Computed values

Compound  Symmetry  Case  Theory  Remark  Result
O6P2Pd  No. 15  conduction electrons  HSE06 + spin-orbit coupling  -  Seebeck coefficient (1e+18 cm⁻³ doping, 300 K) -688 μV/K; Seebeck coefficient (1e+19 cm⁻³ doping, 300 K) -490 μV/K; Seebeck coefficient (1e+20 cm⁻³ doping, 300 K) -294 μV/K; Seebeck coefficient (1e+21 cm⁻³ doping, 300 K) -119 μV/K
Zn2GeSiP4  I-4  electrons  HSE06 + spin-orbit coupling  -  Seebeck coefficient (1e+18 cm⁻³ doping, 300 K) -457 μV/K; Seebeck coefficient (1e+19 cm⁻³ doping, 300 K) -265 μV/K; Seebeck coefficient (1e+20 cm⁻³ doping, 300 K) -106 μV/K; Seebeck coefficient (1e+21 cm⁻³ doping, 300 K) -46 μV/K
Bi2GeSe4  No. 166  conduction electrons  HSE06 + spin-orbit coupling  -  Seebeck coefficient (1e+18 cm⁻³ doping, 300 K) -273 μV/K; Seebeck coefficient (1e+19 cm⁻³ doping, 300 K) -115 μV/K; Seebeck coefficient (1e+20 cm⁻³ doping, 300 K) -45 μV/K
CdSe4Zn3  No. 215  conduction electrons  HSE06 + spin-orbit coupling  -  Seebeck coefficient (1e+18 cm⁻³ doping, 300 K) -235 μV/K; Seebeck coefficient (1e+19 cm⁻³ doping, 300 K) -82 μV/K; Seebeck coefficient (1e+20 cm⁻³ doping, 300 K) -22 μV/K
Ag2Al2SSe3  No. 5  conduction electrons  HSE06 + spin-orbit coupling  -  Seebeck coefficient (1e+18 cm⁻³ doping, 300 K) -280 μV/K; Seebeck coefficient (1e+19 cm⁻³ doping, 300 K) -111 μV/K; Seebeck coefficient (1e+20 cm⁻³ doping, 300 K) -29 μV/K
chalcopyrite As2MgSi  No. 122  hole transport  HSE06 + spin-orbit coupling  -  Seebeck coefficient (1e+18 cm⁻³ doping, 300 K) 370 μV/K; Seebeck coefficient (1e+19 cm⁻³ doping, 300 K) 196 μV/K; Seebeck coefficient (1e+20 cm⁻³ doping, 300 K) 109 μV/K; Seebeck coefficient (1e+21 cm⁻³ doping, 300 K) 60 μV/K
Sc2GeS4  Pnma  holes  HSE06 + spin-orbit coupling  -  Seebeck coefficient (1e+18 cm⁻³ doping, 300 K) 426 μV/K; Seebeck coefficient (1e+19 cm⁻³ doping, 300 K) 236 μV/K; Seebeck coefficient (1e+20 cm⁻³ doping, 300 K) 88 μV/K
Mg2SnS4  Pnma  electrons  r2SCAN + spin-orbit coupling  -  Seebeck coefficient (1e+18 cm⁻³ doping, 300 K) -567 μV/K; Seebeck coefficient (1e+19 cm⁻³ doping, 300 K) -371 μV/K; Seebeck coefficient (1e+20 cm⁻³ doping, 300 K) -191 μV/K; Seebeck coefficient (1e+21 cm⁻³ doping, 300 K) -47 μV/K
BeGeAsP  I212121  electrons  r2SCAN + spin-orbit coupling  The undoped crystal's own electrons and holes change the coefficient by 10 μV/K or more up to 10¹⁸ per cm³ at 900 K, and the second set's often at heavier doping and lower temperature too. Those values hang on the gap, and on giving electrons and holes the same relaxation time. r2SCAN usually makes a gap too narrow. HSE06 gives these bands a gap of 1.32 eV  Seebeck coefficient (1e+18 cm⁻³ doping, 300 K) -424 μV/K; Seebeck coefficient (1e+19 cm⁻³ doping, 300 K) -236 μV/K; Seebeck coefficient (1e+20 cm⁻³ doping, 300 K) -94 μV/K; Seebeck coefficient (1e+21 cm⁻³ doping, 300 K) -36 μV/K
B2BaHfO6  No. 167  conduction electrons  HSE06 + spin-orbit coupling  -  Seebeck coefficient (1e+18 cm⁻³ doping, 300 K) -524 μV/K; Seebeck coefficient (1e+19 cm⁻³ doping, 300 K) -327 μV/K; Seebeck coefficient (1e+20 cm⁻³ doping, 300 K) -142 μV/K; Seebeck coefficient (1e+21 cm⁻³ doping, 300 K) -37 μV/K
X1-Lu2O5Si  -  conduction electrons  HSE06 + spin-orbit coupling  -  Seebeck coefficient (1e+18 cm⁻³ doping, 300 K) -393 μV/K; Seebeck coefficient (1e+19 cm⁻³ doping, 300 K) -203 μV/K; Seebeck coefficient (1e+20 cm⁻³ doping, 300 K) -63 μV/K
Al2As4Ba2Sr  No. 12  conduction electrons  HSE06 + spin-orbit coupling  -  Seebeck coefficient (1e+18 cm⁻³ doping, 300 K) -394 μV/K; Seebeck coefficient (1e+19 cm⁻³ doping, 300 K) -206 μV/K; Seebeck coefficient (1e+20 cm⁻³ doping, 300 K) -70 μV/K
Ba3La4O9  R3  electrons  HSE06 + spin-orbit coupling  -  Seebeck coefficient (1e+18 cm⁻³ doping, 300 K) -417 μV/K; Seebeck coefficient (1e+19 cm⁻³ doping, 300 K) -225 μV/K; Seebeck coefficient (1e+20 cm⁻³ doping, 300 K) -76 μV/K
MgZn2BeO4  I-42m  electrons  HSE06 + spin-orbit coupling  -  Seebeck coefficient (1e+18 cm⁻³ doping, 300 K) -355 μV/K; Seebeck coefficient (1e+19 cm⁻³ doping, 300 K) -170 μV/K; Seebeck coefficient (1e+20 cm⁻³ doping, 300 K) -48 μV/K
γ-Cl2Pd  No. 14  conduction electrons  HSE06 + spin-orbit coupling  -  Seebeck coefficient (1e+18 cm⁻³ doping, 300 K) -524 μV/K; Seebeck coefficient (1e+19 cm⁻³ doping, 300 K) -328 μV/K; Seebeck coefficient (1e+20 cm⁻³ doping, 300 K) -150 μV/K; Seebeck coefficient (1e+21 cm⁻³ doping, 300 K) -47 μV/K
Ba2CaS4Sn  No. 10  conduction electrons  HSE06 + spin-orbit coupling  -  Seebeck coefficient (1e+18 cm⁻³ doping, 300 K) -494 μV/K; Seebeck coefficient (1e+19 cm⁻³ doping, 300 K) -302 μV/K; Seebeck coefficient (1e+20 cm⁻³ doping, 300 K) -133 μV/K; Seebeck coefficient (1e+21 cm⁻³ doping, 300 K) -38 μV/K